First-principles data

crystal & symmetry & theory & maximum local moment m_max [Bohr magnetons] & spontaneous magnetization [T] & lowest energy among non-FM spin configurations, referenced to FM [meV per magnetic atom] \\
\hline
Co₂As₂O₇ & P1 & r2SCAN+U & 2.60 & 0.00 & -7.7 \\